When magnesium hexafluoroantimonate [P-1] (temperature: 300 K) is calculated with r²SCAN+rVV10, the median free path (heat carriers) is 10 nm, the median speed (heat carriers) is 2.0 km/s and the median lifetime (heat carriers) is 5.0 ps.

When CrNa6P4 [P63mc] is calculated with r²SCAN shifted to the HSE06 gap, the refractive index at 589 nm (across c) is 2.47 and the refractive index at 589 nm (along c) is 2.17.

We ran DFT-r2SCAN on PdPtRhCr [P4mm] (under biaxial strain of -3% in the (100) plane) and found that its density of states within about 0.4 eV of the Fermi level is 0.818 states/eV per atom, its largest spin moment on one atom is 2.656 μB, its energy relative to the unstrained cell is 37.30 meV/atom and its mean in-plane stress, positive in tension is -14.41 GPa.

When Ti2RuO [Cmcm] is calculated with DFT-r2SCAN, the density is 7.14 g/cm³, the energy above competing phases is 344 meV/atom, the cohesive energy is 6.10 eV/atom and the states at Fermi level is 0.77 per eV per atom.

When a hydrogen interstitial in Ga3AgAs2Se2 [P-4m2] is calculated with r²SCAN with HSE06 band edges (remark: further charges may be stable), the transition level above valence band (+1/-1) is 0.92 eV and the transition level below conduction band (+1/-1) is 0.02 eV.

We ran DFT-r2SCAN on Zn3CrN4 [Pmn21] (at 300 K) and found that its lattice thermal conductivity (a) is 29 W/(m K), its lattice thermal conductivity (b) is 27 W/(m K) and its lattice thermal conductivity (c) is 31 W/(m K).

We ran r²SCAN+U on MgZn2Fe3O8 [R-3m] and found that its nearest neighbours (Zn–O) is 1.96 Å, its nearest neighbours (Fe–O) is 1.99 Å and its nearest neighbours (Mg–O) is 2.06 Å.

We ran HSE06+SOC on ordered BeSnAs1.5P0.5 [C2] and found that its undoped Seebeck coefficient (600 K) is -18 μV/K and its undoped Seebeck coefficient (900 K) is -1 μV/K.

We ran r²SCAN+SOC on ordered CaMgGe0.5Si0.5 [P4mm] (remark: The undoped crystal's own electrons and holes change the coefficient by 10 μV/K or more up to 10¹⁸ per cm³ at 300 K, up to 10¹⁹ at 600 K and up to 10²⁰ at 900 K, and the second set's often at heavier doping and lower temperature too. Those values hang on the gap, and on giving electrons and holes the same relaxation time. r2SCAN usually makes a gap too narrow. HSE06 gives these bands a gap of 0.45 eV) and found that its undoped Seebeck coefficient (a, 300 K) is 94 μV/K, its undoped Seebeck coefficient (a, 600 K) is 120 μV/K, its undoped Seebeck coefficient (a, 900 K) is 107 μV/K, its undoped Seebeck coefficient (c, 300 K) is -674 μV/K, its undoped Seebeck coefficient (c, 600 K) is -470 μV/K and its undoped Seebeck coefficient (c, 900 K) is -393 μV/K.

We ran DFT-PBEsol on Ga2ZnCu2S5 [Cm] (under biaxial strain of -1.2% in the (010) plane) and found that its volume is 18 Å³/atom.

When GaScNa2Cs4F12 [R-3m] is calculated with DFT-r2SCAN, the electrons per atom (filled shells, Ga 4p) is 0.6, the band centre from the valence band top (filled shells, Ga 4p) is -2.40 eV, the electrons per atom (filled shells, F 2p) is 5.7 and the band centre from the valence band top (filled shells, F 2p) is -0.87 eV.

When CuFeMg4La2 [Amm2] is calculated with DFT-r2SCAN, the log moment slope with log volume is 1.05 and the hydrostatic bulk modulus is 45.9 GPa.

We ran DFT-HSE06 on CuLaCaSeS2 [Cmcm] and found that its calculated least direct gap is 2.20 eV and its calculated band gap with spin-orbit coupling is 2.15 eV.

When Pb4Ge7C5 [Pm] (external pressure of 10 GPa) is calculated with DFT-PBEsol, the calculated band gap is 0.0 eV.

When silver bismuth tungstate [C2/m] is calculated with DFT-r2SCAN, the calculated least direct gap with spin-orbit coupling is 2.49 eV.

When amorphous Zn58Sn42 oxide is calculated with DFT-r2SCAN (remark: a learned potential made the glass), the static dielectric constant is 14.202.

When Rb2ReH9 [P-62m] is calculated with r²SCAN shifted to the HSE06 gap, the onset of direct absorption at 1 per μm is 6.41 eV, the calculated onset above band gap is 0.19 eV, the onset of direct absorption at 10 per μm is 6.50 eV, the direct absorption at 589 nm is 0.00 per μm and the efficiency of an ideal solar cell 0.5 μm thick by direct absorption is 0.0 %.

When Ag2Pd3Ca4 [C2/m] is calculated with DFT-r2SCAN, the states at the Fermi level is 0.40 per eV per atom.

When Zn6PtPd3 [P21/m] is calculated with DFT-r2SCAN, the states at the Fermi level is 0.29 per eV per atom.

We ran DFT-r2SCAN on ZrBa2O4 [Pbam] and found that its hole mass (along a) is 2.0 m_e, its hole mass (along b) is 2.2 m_e and its hole mass (along c) is 2.5 m_e.

We ran r²SCAN+U on SrNpIrO6 [P-31c] and found that its mean Bader basin volume (Sr) is 17.8 Å³, its mean Bader basin volume (Np) is 14.4 Å³, its mean Bader basin volume (Ir) is 12.2 Å³ and its mean Bader basin volume (O) is 15.1 Å³.

When Sc4Mg3Rh [P4/mmm] is calculated with DFT-r2SCAN, the permittivity at 633 nm (ε1) is -3.9 and the permittivity at 633 nm (ε2) is 13.

We ran DFT-r2SCAN on Pt4La2Ge3P [P-4m2] and found that its volume is 19 Å³/atom.

When n-type carriers in Ge3SeS2 [P21/m] is calculated with r²SCAN+SOC (remark: The undoped crystal's own electrons and holes change the coefficient by 10 μV/K or more up to 10¹⁹ per cm³ at 900 K, and the second set's often at heavier doping and lower temperature too. Those values hang on the gap, and on giving electrons and holes the same relaxation time. r2SCAN usually makes a gap too narrow. HSE06 gives these bands a gap of 0.88 eV), the Seebeck coefficient at 900 K (doping 1e+18 per cm³) is -307 μV/K, the Seebeck coefficient at 900 K (doping 1e+19 per cm³) is -406 μV/K, the Seebeck coefficient at 900 K (doping 1e+20 per cm³) is -252 μV/K and the Seebeck coefficient at 900 K (doping 1e+21 per cm³) is -133 μV/K.